First-principles data

1. Zr4N5 in I4/m: r2SCAN meta-GGA ε_2 at 0.5 eV excluding the intraband (Drude) term 25, ε_2 at 0.75 eV excluding the intraband (Drude) term 12, ε_2 at 1 eV excluding the intraband (Drude) term 3.9, ε_2 at 1.25 eV excluding the intraband (Drude) term 2.1, ε_2 at 1.5 eV excluding the intraband (Drude) term 2.1, ε_2 at 2 eV excluding the intraband (Drude) term 1.5
2. AlGaNi4 in C2/m, No. 12: r2SCAN meta-GGA ε_2 at 0.5 eV excluding the intraband (Drude) term 60, ε_2 at 0.75 eV excluding the intraband (Drude) term 38, ε_2 at 1 eV excluding the intraband (Drude) term 28, ε_2 at 1.25 eV excluding the intraband (Drude) term 22, ε_2 at 1.5 eV excluding the intraband (Drude) term 17, ε_2 at 2 eV excluding the intraband (Drude) term 12
3. Al2Zn9La3 in Immm, No. 71: r2SCAN meta-GGA ε_2 at 0.5 eV excluding the intraband (Drude) term 79, ε_2 at 0.75 eV excluding the intraband (Drude) term 57, ε_2 at 1 eV excluding the intraband (Drude) term 41, ε_2 at 1.25 eV excluding the intraband (Drude) term 35, ε_2 at 1.5 eV excluding the intraband (Drude) term 33, ε_2 at 2 eV excluding the intraband (Drude) term 29
4. GaIn2Mg4 in Immm, No. 71: r2SCAN meta-GGA ε_2 at 0.5 eV excluding the intraband (Drude) term 61, ε_2 at 0.75 eV excluding the intraband (Drude) term 79, ε_2 at 1 eV excluding the intraband (Drude) term 76, ε_2 at 1.25 eV excluding the intraband (Drude) term 54, ε_2 at 1.5 eV excluding the intraband (Drude) term 60, ε_2 at 2 eV excluding the intraband (Drude) term 33
5. NbZr5C6 in C2/m, No. 12: r2SCAN meta-GGA ε_2 at 0.5 eV excluding the intraband (Drude) term 9.2, ε_2 at 0.75 eV excluding the intraband (Drude) term 10, ε_2 at 1 eV excluding the intraband (Drude) term 8.3, ε_2 at 1.25 eV excluding the intraband (Drude) term 10, ε_2 at 1.5 eV excluding the intraband (Drude) term 13, ε_2 at 2 eV excluding the intraband (Drude) term 14
6. ZnPdIr8B6 in Pmmm, No. 47: r2SCAN meta-GGA ε_2 at 3 eV excluding the intraband (Drude) term 15, ε_2 at 5 eV excluding the intraband (Drude) term 11
7. PtPdNb6 in Pm-3, No. 200: r2SCAN meta-GGA ε_2 at 3 eV excluding the intraband (Drude) term 17, ε_2 at 5 eV excluding the intraband (Drude) term 12
8. Zn3Ni4Sc2 in Cmce, No. 64: r2SCAN meta-GGA ε_2 at 3 eV excluding the intraband (Drude) term 13, ε_2 at 5 eV excluding the intraband (Drude) term 5.3
9. Zr8NS2 in C2/m: r2SCAN meta-GGA ε_2 at 0.5 eV excluding the intraband (Drude) term 77, ε_2 at 0.75 eV excluding the intraband (Drude) term 49, ε_2 at 1 eV excluding the intraband (Drude) term 34, ε_2 at 1.25 eV excluding the intraband (Drude) term 32, ε_2 at 1.5 eV excluding the intraband (Drude) term 27, ε_2 at 2 eV excluding the intraband (Drude) term 22
10. InNiDy in P-62m, No. 189: r2SCAN meta-GGA ε_2 at 3 eV excluding the intraband (Drude) term 15, ε_2 at 5 eV excluding the intraband (Drude) term 6.1
11. Li23Sr6 in Fm-3m: r2SCAN meta-GGA ε_2 at 0.5 eV excluding the intraband (Drude) term 46, ε_2 at 0.75 eV excluding the intraband (Drude) term 15, ε_2 at 1 eV excluding the intraband (Drude) term 6.3, ε_2 at 1.25 eV excluding the intraband (Drude) term 3.4, ε_2 at 1.5 eV excluding the intraband (Drude) term 2.5, ε_2 at 2 eV excluding the intraband (Drude) term 1.5
12. ZnNi2La2 in C2/c, No. 15: r2SCAN meta-GGA ε_2 at 0.5 eV excluding the intraband (Drude) term 85, ε_2 at 0.75 eV excluding the intraband (Drude) term 55, ε_2 at 1 eV excluding the intraband (Drude) term 42, ε_2 at 1.25 eV excluding the intraband (Drude) term 37, ε_2 at 1.5 eV excluding the intraband (Drude) term 31, ε_2 at 2 eV excluding the intraband (Drude) term 22
13. Ga12PdSc4 in Im-3m, No. 229: r2SCAN meta-GGA ε_2 at 0.5 eV excluding the intraband (Drude) term 110, ε_2 at 0.75 eV excluding the intraband (Drude) term 66, ε_2 at 1 eV excluding the intraband (Drude) term 61, ε_2 at 1.25 eV excluding the intraband (Drude) term 49, ε_2 at 1.5 eV excluding the intraband (Drude) term 35, ε_2 at 2 eV excluding the intraband (Drude) term 25
14. Sc2RhPd in Fm-3m: r2SCAN meta-GGA ε_2 at 0.5 eV excluding the intraband (Drude) term 77, ε_2 at 0.75 eV excluding the intraband (Drude) term 41, ε_2 at 1 eV excluding the intraband (Drude) term 15, ε_2 at 1.25 eV excluding the intraband (Drude) term 9.1, ε_2 at 1.5 eV excluding the intraband (Drude) term 8.6, ε_2 at 2 eV excluding the intraband (Drude) term 8.7
15. Bi2Ir in Pnnm, No. 58: r²SCAN+rVV10 ε_2 at 0.5 eV excluding the intraband (Drude) term 25, ε_2 at 0.75 eV excluding the intraband (Drude) term 16, ε_2 at 1 eV excluding the intraband (Drude) term 20, ε_2 at 1.25 eV excluding the intraband (Drude) term 18, ε_2 at 1.5 eV excluding the intraband (Drude) term 18, ε_2 at 2 eV excluding the intraband (Drude) term 19
16. Ga8Mg in I4/mmm, No. 139: r2SCAN meta-GGA ε_2 at 3 eV excluding the intraband (Drude) term 5.4, ε_2 at 5 eV excluding the intraband (Drude) term 1.1
17. Zn2Pd5Sb in Fmm2, No. 42: r2SCAN meta-GGA ε_2 at 0.5 eV excluding the intraband (Drude) term 129, ε_2 at 0.75 eV excluding the intraband (Drude) term 76, ε_2 at 1 eV excluding the intraband (Drude) term 36, ε_2 at 1.25 eV excluding the intraband (Drude) term 28, ε_2 at 1.5 eV excluding the intraband (Drude) term 23, ε_2 at 2 eV excluding the intraband (Drude) term 17
18. Nb3CaS6 in P6_322, No. 182: r2SCAN meta-GGA ε_2 at 3 eV excluding the intraband (Drude) term 9.0, ε_2 at 5 eV excluding the intraband (Drude) term 11
19. SnRh6La12 in Im-3, No. 204: r2SCAN meta-GGA ε_2 at 0.5 eV excluding the intraband (Drude) term 58, ε_2 at 0.75 eV excluding the intraband (Drude) term 43, ε_2 at 1 eV excluding the intraband (Drude) term 43, ε_2 at 1.25 eV excluding the intraband (Drude) term 39, ε_2 at 1.5 eV excluding the intraband (Drude) term 28, ε_2 at 2 eV excluding the intraband (Drude) term 17
20. La3Ir3Zn2 in Cmcm: r2SCAN meta-GGA ε_2 at 0.5 eV excluding the intraband (Drude) term 71, ε_2 at 0.75 eV excluding the intraband (Drude) term 53, ε_2 at 1 eV excluding the intraband (Drude) term 44, ε_2 at 1.25 eV excluding the intraband (Drude) term 28, ε_2 at 1.5 eV excluding the intraband (Drude) term 25, ε_2 at 2 eV excluding the intraband (Drude) term 24
21. Zr5Te in C2/m: r2SCAN meta-GGA ε_2 at 3 eV excluding the intraband (Drude) term 14, ε_2 at 5 eV excluding the intraband (Drude) term 8.9
22. AlZn2Sc in Cmcm, No. 63: r2SCAN meta-GGA ε_2 at 3 eV excluding the intraband (Drude) term 12, ε_2 at 5 eV excluding the intraband (Drude) term 11
23. Zn4MnMg in F-43m, No. 216: r2SCAN meta-GGA ε_2 at 0.5 eV excluding the intraband (Drude) term 133, ε_2 at 0.75 eV excluding the intraband (Drude) term 76, ε_2 at 1 eV excluding the intraband (Drude) term 49, ε_2 at 1.25 eV excluding the intraband (Drude) term 39, ε_2 at 1.5 eV excluding the intraband (Drude) term 35, ε_2 at 2 eV excluding the intraband (Drude) term 30
24. ZnSc2YO in P4/mmm, No. 123: r2SCAN meta-GGA ε_2 at 3 eV excluding the intraband (Drude) term 9.0, ε_2 at 5 eV excluding the intraband (Drude) term 6.9
25. CoMo4Ta5 in P4/mmm, No. 123: r2SCAN meta-GGA ε_2 at 3 eV excluding the intraband (Drude) term 19, ε_2 at 5 eV excluding the intraband (Drude) term 17
26. NbNiGe in I4/mmm: r2SCAN meta-GGA ε_2 at 0.5 eV excluding the intraband (Drude) term 51, ε_2 at 0.75 eV excluding the intraband (Drude) term 46, ε_2 at 1 eV excluding the intraband (Drude) term 28, ε_2 at 1.25 eV excluding the intraband (Drude) term 28, ε_2 at 1.5 eV excluding the intraband (Drude) term 28, ε_2 at 2 eV excluding the intraband (Drude) term 24
27. Pt2Ni12Si7 in P-6, No. 174: r2SCAN meta-GGA ε_2 at 0.5 eV excluding the intraband (Drude) term 35, ε_2 at 0.75 eV excluding the intraband (Drude) term 24, ε_2 at 1 eV excluding the intraband (Drude) term 28, ε_2 at 1.25 eV excluding the intraband (Drude) term 24, ε_2 at 1.5 eV excluding the intraband (Drude) term 21, ε_2 at 2 eV excluding the intraband (Drude) term 19
28. CoFeYSi2 in I-4m2, No. 119: r2SCAN meta-GGA ε_2 at 3 eV excluding the intraband (Drude) term 13, ε_2 at 5 eV excluding the intraband (Drude) term 7.8
29. Ru2Ta4N in Fd-3m, No. 227: r2SCAN meta-GGA ε_2 at 3 eV excluding the intraband (Drude) term 18, ε_2 at 5 eV excluding the intraband (Drude) term 14
30. AuGeS in Pmn2_1, No. 31: r2SCAN meta-GGA ε_2 at 3 eV excluding the intraband (Drude) term 17, ε_2 at 5 eV excluding the intraband (Drude) term 6.8
31. SnIn2Pd4Ba in R-3m, No. 166: r2SCAN meta-GGA ε_2 at 0.5 eV excluding the intraband (Drude) term 60, ε_2 at 0.75 eV excluding the intraband (Drude) term 27, ε_2 at 1 eV excluding the intraband (Drude) term 20, ε_2 at 1.25 eV excluding the intraband (Drude) term 18, ε_2 at 1.5 eV excluding the intraband (Drude) term 13, ε_2 at 2 eV excluding the intraband (Drude) term 9.0
32. CuY2Se in Cmcm, No. 63: r2SCAN meta-GGA ε_2 at 0.5 eV excluding the intraband (Drude) term 59, ε_2 at 0.75 eV excluding the intraband (Drude) term 36, ε_2 at 1 eV excluding the intraband (Drude) term 31, ε_2 at 1.25 eV excluding the intraband (Drude) term 26, ε_2 at 1.5 eV excluding the intraband (Drude) term 13, ε_2 at 2 eV excluding the intraband (Drude) term 6.7